At the r2SCAN+SOC level, Y6ZnHg3In2 (I4mm, tetragonal) shows a cell volume V of 606.3 Å³ and a number of formula units Z of 2. At the r²SCAN level, ZrAg2Au (I-4m2, tetragonal) shows a cell volume V (Z = 2) of 146.6 Å³. According to r2SCAN+rVV10, SbSF (P2_1/c, monoclinic) has a cell volume V of 246.6 Å³ and a number of atoms in the cell of 12. At the GGA-PBEsol level, Ho2CN2O2 (P-3m1, trigonal) shows a cell volume V (7 atoms) of 94.81 Å³ and a volume per atom of 13.54 Å³. At the BLYP level, L21 NbRu2Al shows a cell volume V of 245.4 Å³ and a number of atoms in the cell of 16. At the r²SCAN level, YAl2N3 (Immm, orthorhombic) shows a cell volume V of 127.2 Å³ and a number of formula units Z of 2. According to r2SCAN+U+rVV10, PbCu2O4 (I4_1/a, tetragonal) has a cell volume V of 301.6 Å³ and a number of formula units Z of 4. According to r²SCAN, Rb2TaSbO6 (Fm-3m, cubic) has a cell volume V of 520.4 Å³ and a number of formula units Z of 4. According to SG4, PdSnS2 (R-3m, rhombohedral) has a cell volume V (hexagonal axes, 12 atoms) of 215.8 Å³ and a volume per atom of 17.98 Å³. According to r2SCAN+rVV10, Sr2YSb3Te8 (C2/m) has a cell volume V of 1025 Å³ and a number of atoms in the cell of 28. At the rigid-ion Morse (force field) level, CaO shows a cell volume V (8 atoms) of 108.9 Å³ and a volume per atom of 13.61 Å³. At the WC level, SrPtGe3 (I4mm, tetragonal) shows a cell volume V of 203.9 Å³, a number of formula units Z of 2 and a volume per atom of 20.39 Å³. According to SevenNet-l3i5+D3(BJ) (machine-learned potential), Cs2AgGaCl6 (P-3m1, trigonal) has a cell volume V of 290.2 Å³, a number of atoms in the cell of 10 and a volume per atom of 29.02 Å³. According to r²SCAN, LaBiAl2O6 (Cmc21) has a cell volume V of 439.2 Å³ and a number of formula units Z of 4. At the r2SCAN+rVV10 level, PtVGeSi (P4mm) shows a cell volume V of 57.41 Å³ and a number of formula units Z of 1. According to GGA-PBE, Ba2FeTaO6 (P4/mmm) (remark: not the ground state) has a cell volume V of 137.6 Å³ and a number of atoms in the cell of 10. According to r2SCAN+rVV10, MnAl2Te4 (I-42m, tetragonal) has a cell volume V (14 atoms) of 436.9 Å³ and a volume per atom of 31.21 Å³. According to GGA-PBEsol, CaSeO4 (I4_1/a, tetragonal) has a cell volume V of 296.1 Å³ and a number of atoms in the cell of 24. At the GGA-PBEsol level, BaGa2S2Se2 (Cccm, orthorhombic) shows a cell volume V (Z = 4) of 746.4 Å³ and a volume per atom of 26.66 Å³. According to r2SCAN+rVV10, Tl3GaSb4 (Cm, monoclinic) has a cell volume V of 501.1 Å³ and a number of atoms in the cell of 16. At the r2SCAN+rVV10 level, RbTh2Se6 (Immm, orthorhombic) shows a cell volume V of 542.0 Å³ and a number of formula units Z of 2. At the PBEsol+SOC level, TaNbC2 (P-6m2, hexagonal) shows a cell volume V of 45.69 Å³, a number of formula units Z of 1 and a volume per atom of 11.42 Å³. At the r²SCAN level, Lu2RhPd (Fm-3m, cubic) shows a cell volume V (16 atoms) of 307.4 Å³ and a volume per atom of 19.21 Å³. At the PET-OMat-S (machine-learned potential) level, PdAuAg2Sn6 (P2, monoclinic) (remark: doubtful: it relaxed to a cell whose proportions differ from the given one's by over 8%) shows a cell volume V of 240.5 Å³ and a number of formula units Z of 1.